Formula & Space group & Theory & Remark & Result \\
\hline
Gd$_3$AlVS$_7$ & P6$_3$ & r2SCAN & - & mean Gd spin moment together with the spin it induces in its surroundings 6.99 Bohr magnetons; mean V spin moment together with the spin it induces in its surroundings 2.75 Bohr magnetons \\
CrCl$_3$·6H$_2$O & C2/c & r²SCAN+U+rVV10 & - & mean Cr spin moment together with the spin it induces in its surroundings 3 Bohr magnetons \\
Tl$_2$FeCl$_4$ & P2$_1$ & r²SCAN+U+rVV10 & Some of its fitted couplings may be false, so none of these values can be relied on & mean Fe spin moment together with the spin it induces in its surroundings 4 Bohr magnetons \\
MgNiF5 & P21/c & r²SCAN+U & - & mean Ni spin moment together with the spin it induces in its surroundings 1 Bohr magnetons \\
strontium cobalt tungstate & C2/m & r²SCAN+U & - & mean Co spin moment together with the spin it induces in its surroundings 3 Bohr magnetons \\
barium cobalt vanadate & I4$_1$/acd & r²SCAN+U & - & mean Co spin moment together with the spin it induces in its surroundings 3 Bohr magnetons \\
V$_3$Cr$_2$Pd & P4/mmm & r2SCAN & - & mean Cr spin moment together with the spin it induces in its surroundings 1.76 Bohr magnetons \\
CuMnGaO$_4$ & P4$_1$22 & r²SCAN+U & - & mean Mn spin moment together with the spin it induces in its surroundings 3 Bohr magnetons \\